First-principles data

r2SCAN + SOC gives rhombohedral KZn4AsP2 in R-3m, #166 a valence spin splitting of 0.00 meV, a valence spin splitting coefficient α of 0.00 eV Å, a conduction spin splitting of 0.00 meV and a conduction spin splitting coefficient α of 0.00 eV Å.

r2SCAN + SOC gives C17H13BrN4O2 in P-1 a valence spin splitting of 0.00 meV, a valence spin splitting coefficient α of 0.00 eV Å, a conduction spin splitting of 0.00 meV and a conduction spin splitting coefficient α of 0.00 eV Å.

r2SCAN + SOC gives barberiite (NH4BF4) a valence spin splitting of 0.00 meV, a valence spin splitting coefficient α of 0.00 eV Å, a conduction spin splitting of 0.00 meV and a conduction spin splitting coefficient α of 0.00 eV Å.

r2SCAN + SOC predicts that triclinic C20H24N6NiO4 in P-1, #2 has a valence spin splitting of 0.00 meV, a valence spin splitting coefficient α of 0.00 eV Å, a conduction spin splitting of 0.00 meV and a conduction spin splitting coefficient α of 0.00 eV Å.